DFT-r2SCAN run on CrBiSe2 in #166 finished: heat of formation = -0.59 eV/atom